First-principles data

DFT-r2SCAN run on Ca4IrGa12 [Im-3m, no. 229] finished: formation energy relative to the convex hull = 113 meV/atom, cohesive energy = 3.35 eV per atom, total density of states (TDOS) at EF = 0.50 per eV per atom, band-structure Sommerfeld coefficient γ_band = 19.9 mJ/(mol K²), mass per unit volume = 6.07 g/cm^3, ΔEf with SOC = -0.432 eV per atom
DFT-r2SCAN run on Ba2Au5Sn3 [Ibam, no. 72] finished: formation energy relative to the convex hull = 12 meV/atom, cohesive energy = 3.70 eV per atom, total density of states (TDOS) at EF = 0.43 per eV per atom, band-structure Sommerfeld coefficient γ_band = 10.2 mJ/(mol K²), mass per unit volume = 10.4 g/cm^3, ΔEf with SOC = -0.608 eV per atom
DFT-r2SCAN run on Sc8AgGa2 [C2/m, no. 12] finished: formation energy relative to the convex hull = 80 meV/atom, cohesive energy = 3.98 eV per atom, total density of states (TDOS) at EF = 0.64 per eV per atom, band-structure Sommerfeld coefficient γ_band = 16.5 mJ/(mol K²), mass per unit volume = 4.14 g/cm^3
DFT-r2SCAN run on Ti8Sn2Bi [C2/m, no. 12] finished: formation energy relative to the convex hull = 64 meV/atom, cohesive energy = 4.46 eV per atom, total density of states (TDOS) at EF = 0.69 per eV per atom, band-structure Sommerfeld coefficient γ_band = 17.8 mJ/(mol K²), mass per unit volume = 6.70 g/cm^3, ΔEf with SOC = -0.242 eV per atom
DFT-r2SCAN run on Ca2Ag4Zn5 [Fmmm, no. 69] finished: formation energy relative to the convex hull = 36 meV/atom, cohesive energy = 2.30 eV per atom, total density of states (TDOS) at EF = 0.44 per eV per atom, band-structure Sommerfeld coefficient γ_band = 11.4 mJ/(mol K²), mass per unit volume = 6.49 g/cm^3
DFT-r2SCAN run on HfTiZn2 [P4/mmm] finished: formation energy relative to the convex hull = 34 meV/atom, cohesive energy = 3.72 eV per atom, total density of states (TDOS) at EF = 0.42 per eV per atom, band-structure Sommerfeld coefficient γ_band = 4.00 mJ/(mol K²), mass per unit volume = 8.89 g/cm^3, ΔEf with SOC = -0.221 eV per atom
r2SCAN+rVV10 run on Ba4Pt2Bi5 [P2/m, no. 10] finished: formation energy relative to the convex hull = 44 meV/atom, cohesive energy = 3.95 eV per atom, total density of states (TDOS) at EF = 0.35 per eV per atom, band-structure Sommerfeld coefficient γ_band = 9.2 mJ/(mol K²), mass per unit volume = 8.76 g/cm^3, ΔEf with SOC = -0.860 eV per atom
DFT-r2SCAN run on Sr2Rh3Ga [R-3m, no. 166] finished: formation energy relative to the convex hull = 3 meV/atom, cohesive energy = 4.28 eV per atom, total density of states (TDOS) at EF = 0.40 per eV per atom, band-structure Sommerfeld coefficient γ_band = 5.70 mJ/(mol K²), mass per unit volume = 8.01 g/cm^3
DFT-r2SCAN run on MgPtAs [F-43m] finished: formation energy relative to the convex hull = 95 meV/atom, cohesive energy = 4.09 eV per atom, total density of states (TDOS) at EF = 0.42 per eV per atom, band-structure Sommerfeld coefficient γ_band = 3.00 mJ/(mol K²), mass per unit volume = 8.79 g/cm^3, ΔEf with SOC = -0.652 eV per atom
DFT-r2SCAN run on Zr2NbSn [P4/mmm, no. 123] finished: formation energy relative to the convex hull = 82 meV/atom, cohesive energy = 5.61 eV per atom, total density of states (TDOS) at EF = 0.73 per eV per atom, band-structure Sommerfeld coefficient γ_band = 6.84 mJ/(mol K²), mass per unit volume = 7.82 g/cm^3, ΔEf with SOC = -0.341 eV per atom
DFT-r2SCAN run on BaNi2P2 [I4/mmm, no. 139] finished: formation energy relative to the convex hull = 0.0 meV/atom, cohesive energy = 4.51 eV per atom, total density of states (TDOS) at EF = 0.66 per eV per atom, band-structure Sommerfeld coefficient γ_band = 7.85 mJ/(mol K²), mass per unit volume = 5.73 g/cm^3
r2SCAN+rVV10 run on LaPu2I6 [C2/m, no. 12] finished: formation energy relative to the convex hull = 46 meV/atom, cohesive energy = 3.71 eV per atom, total density of states (TDOS) at EF = 0.64 per eV per atom, band-structure Sommerfeld coefficient γ_band = 13.68 mJ/(mol K²), mass per unit volume = 6.54 g/cm^3, ΔEf with SOC = -1.385 eV per atom
DFT-r2SCAN run on CaFeSi2 [P21/m, no. 11] finished: formation energy relative to the convex hull = 41 meV/atom, cohesive energy = 4.42 eV per atom, total density of states (TDOS) at EF = 0.39 per eV per atom, band-structure Sommerfeld coefficient γ_band = 3.72 mJ/(mol K²), mass per unit volume = 3.68 g/cm^3
DFT-r2SCAN run on Eu3V2O3S4 [P63, no. 173] finished: formation energy relative to the convex hull = 0.0 meV/atom, cohesive energy = 5.43 eV per atom, total density of states (TDOS) at EF = 0.84 per eV per atom, band-structure Sommerfeld coefficient γ_band = 23.6 mJ/(mol K²), mass per unit volume = 5.45 g/cm^3
DFT-r2SCAN run on MnZnGe [I4/mmm] finished: formation energy relative to the convex hull = 30 meV/atom, cohesive energy = 2.94 eV per atom, total density of states (TDOS) at EF = 0.23 per eV per atom, band-structure Sommerfeld coefficient γ_band = 1.62 mJ/(mol K²), mass per unit volume = 6.92 g/cm^3
DFT-r2SCAN run on CeTc4P2 [Cmmm] finished: formation energy relative to the convex hull = 0.0 meV/atom, cohesive energy = 5.91 eV per atom, total density of states (TDOS) at EF = 0.78 per eV per atom, band-structure Sommerfeld coefficient γ_band = 12.88 mJ/(mol K²), mass per unit volume = 8.87 g/cm^3